DFT results

CoNb4C2S4 in P2/m, no. 10
functional: r²SCAN
net magnetization: 0.00 μB/atom